DFT results

According to AM05, tetragonal SrLaRu2Ge2 (P4mm, No. 99) has a cell volume V of 132.5 Å³ and a number of atoms in the cell of 6. According to r²SCAN, FeTiTe (F-43m) has a cell volume V of 199.6 Å³ and a number of formula units Z of 4.